compound	symmetry	system	functional	mean relative phonon linewidth at room temperature (r2SCAN+U) [%]	relative contribution of phonon coherences to the lattice thermal conductivity at room temperature (BTE, r2SCAN+U) [%]
orthorhombic CuTa2O6	Pmmm	temperature: 300	Boltzmann equation in r2SCAN+U	2.0	7.03